Pt4SeS3 (space group P-4m2) by r2SCAN => static dielectric constant 14.3
YSbS3 (space group P2_1/m) by r2SCAN and r2SCAN+rVV10 => static dielectric constant 26.7